First-principles data

Task: estimate the PBEsol result for In2BAlSb4 [Pm, monoclinic] (remark: without LO-TO splitting).
Answer: highest optical phonon frequency at Γ 473 cm-1

Q: What does HSE06 give for Sr2Pb2Cu2RuO8Cl [P4/mmm, tetragonal]?
A: The theoretical band gap is 1.1 eV.

Q: What does r²SCAN give for TaPd3Pt4 [I4/mmm]?
A: The Im ε_inter at ħω = 3 eV is 17 and the Im ε_inter at ħω = 5 eV is 6.4.

Q: What does HSE06+D3 give for tetragonal KN3?
A: The theoretical band gap is 5.6 eV.

Q: What does r2SCAN+D4 give for a neutral Al-on-Sb antisite (AlSb) in Ga2Al2P3Sb [P3m1, trigonal] (32-atom host supercell) (remark: doubtful)?
A: The cell spin magnetic moment is 0.222 Bohr magnetons and the largest atomic spin magnetic moment is 0.038 Bohr magnetons.

Q: What does r2SCAN+rVV10 shifted to the HSE06 gap give for AgS2 [C2/m, monoclinic]?
A: The theoretical absorption onset relative to the band gap is 0.82 eV, the direct-transition absorption onset at α = 10 × 10⁴ cm⁻¹ is 1.25 eV and the theoretical maximum power conversion efficiency of a 0.5 μm thick solar cell from direct absorption is 2.0 %.

Q: What does r2SCAN+rVV10 give for amorphous Si94Ca6 oxynitride with 27% N (remark: a learned potential made the glass; the cells have voids)?
A: The electronic dielectric constant is 2.62 and the static dielectric constant (electronic + ionic) is 5.37.

Task: estimate the r²SCAN result for La2NiGe2 [C2/m].
Answer: Im ε_inter at ħω = 3 eV 14 and Im ε_inter at ħω = 5 eV 8.9

Task: estimate the r2SCAN+rVV10 result for P6/mmm YSi2 (10-10)/Pnnm Bi2O2S (110), fit 3 (remark: this method failed a lab check: work of separation).
Answer: W_sep 0.610 J/m2

Task: estimate the r2SCAN+rVV10 result for CrVTe4 [C2/m].
Answer: energy per unit area required to peel a layer from the bulk 25.7 meV/Å^2, per-atom exfoliation energy 106 meV atom⁻¹, monolayer DOS at EF 0.41 per eV per atom, monolayer work function 5.24 eV and net magnetisation M of the isolated layer 3.72 μB per formula unit

Q: What does r²SCAN give for CuPdOSe [P4/nmm, tetragonal]?
A: The real part of the dielectric function at 633 nm is 2.4 and the ε2 at 633 nm is 15.

Task: estimate the r2SCAN+rVV10 with HSE06 band edges result for O on Se's site in As2Se3 [C2/m] (site 4i at 0.27 0 0.33).
Answer: zero-phonon line energy E_ZPL for capture of an electron by the defect with charge -1 0.75 eV, mean phonon energy of the q → q − 1 electron-capture transition with q = -1 15 meV and classical barrier for nonradiative electron capture in the -1 charge state 0.08 eV

Task: estimate the r²SCAN result for the Zr4SiC2(10-12) surface [P6_3/mmc, hexagonal].
Answer: work function 3.1 eV

Q: What does r2SCAN+rVV10 give for AgCuInGaTe4 [I-4, tetragonal]?
A: The electron effective mass is 0.08 m0.

Q: What does LDA give for the Y4CuIn(010) surface [P2_1/m, monoclinic] (d_slab = 7.0 Å)?
A: The average DOS within approximately ±0.2 eV of the Fermi level is 1.295 states/eV per atom.

Q: What does r²SCAN give for Be4Te3Se [P-4m2, tetragonal]?
A: The theoretical smallest direct gap including spin–orbit coupling (SOC) is 2.03 eV.

Task: estimate the r²SCAN result for Sr2FeO2F2 [I4/mmm, tetragonal] (remark: without LO-TO splitting).
Answer: highest optical phonon frequency at Γ 480 cm-1

Q: What does r2SCAN+rVV10 shifted to the HSE06 gap give for CaMgPBr [R-3m, rhombohedral]?
A: The direct-transition absorption onset at α = 1 × 10⁴ cm⁻¹ is 3.99 eV, the theoretical absorption onset relative to the band gap is 1.20 eV, the direct-transition absorption onset at α = 10 × 10⁴ cm⁻¹ is 4.08 eV, the direct optical absorption coefficient α at λ = 589 nm is 0.00 per μm and the theoretical maximum power conversion efficiency of a 0.5 μm thick solar cell from direct absorption is 0.3 %.

Q: What does HSE06 give for K2Ge2F4ICl [Pm, monoclinic]?
A: The theoretical minimum direct band gap is 4.248 eV.

Task: estimate the r2SCAN+rVV10 with HSE06 band edges result for P6_3/m Si3N4 (11-20) on top of P6_3/mmc InGaO3 (0001).
Answer: valence band offset Ev(Si3N4) − Ev(InGaO3) -0.76 eV and conduction band offset Ec(Si3N4) − Ec(InGaO3) 1.74 eV

Task: estimate the r²SCAN result for VWB2 [I4_1md, tetragonal] (plane: (0 0 1), along: 1 0 0).
Answer: (001)[100] ideal shear strength 37.6 GPa and shear strain at maximum shear stress 20 %

Q: What does r²SCAN give for SrCaPdGa [Amm2, orthorhombic]?
A: The Vzz(Sr) is 3.10 ×10²¹ V/m², the quadrupole asymmetry parameter for strontium is 0.91, the absolute value of the nuclear quadrupole coupling constant of strontium is 22.8 MHz, the highest Sr NQR frequency is 3.54 MHz, the Vzz(Ca) is 1.50 ×10²¹ V/m² and the quadrupole asymmetry parameter for calcium is 0.83.

Task: estimate the r²SCAN result for the Co4Ni(110) surface [I4/m, tetragonal] (outermost layer half a plane of Ni, subsurface Co).
Answer: work function 4.4 eV

Task: estimate the r2SCAN+U shifted to the HSE06 gap result for KNa2CrF6 [P2_1/c, monoclinic].
Answer: RI (long-wavelength limit) 1.41, high-frequency relative permittivity 1.99, real part of the complex refractive index at 589 nm 1.42, static electronic birefringence 0.007, double refraction for 589 nm light 0.007 and νd 79

Task: estimate the r²SCAN result for Sr2MgPt4In3 [P-4m2, tetragonal].
Answer: reflectivity at 450 nm 45 %, reflectivity at 550 nm 63 %, reflectivity at 633 nm 67 % and reflectivity at 650 nm 67 %

Q: What does r²SCAN give for Mg2Ni6BC [Fm-3m]?
A: The Im ε_inter at ħω = 3 eV is 10 and the Im ε_inter at ħω = 5 eV is 5.0.

Task: estimate the r²SCAN result for CeCo2As2 [I4/mmm].
Answer: worst-axis ρ0λ 21.7 ×10⁻¹⁶ Ω m² and spin polarisation of the current 75 %

Q: What does HSE06 with r2SCAN's spin-orbit shift give for BN on Bi2Te2Se?
A: The theoretical band gap Eg of BN is 5.65 eV.

Task: estimate the r²SCAN result for Ga2Te2Se [Cc, monoclinic] (remark: signs depend on the cell's orientation).
Answer: SHG tensor component d33 -109 pm/V, SHG tensor component d31 23.9 pm/V, SHG tensor component d32 17.8 pm/V, SHG tensor component d11 -16.5 pm/V, SHG tensor component d12 -7.75 pm/V and SHG tensor component d13 -1.51 pm/V

Task: estimate the r²SCAN result for MgAl2S4 [I-4].
Answer: bulk modulus B 45 GPa

Task: estimate the r2SCAN+rVV10 result for monolayer PdSe2 on PtTe.
Answer: work per unit area to rigidly separate the interface 0.333 J/m2, interlayer spacing at the contact 3.142 Å, WF of the contact 4.769 eV and vacuum-level shift ΔE_vac upon sheet adsorption 0.133 eV

Task: estimate the HSE06 result for Ca6SeTe4S [C2/m, monoclinic].
Answer: E_mix (ref. Ca6SeTe5 and Ca6SeS5, both C2/m) 27.09 meV atom⁻¹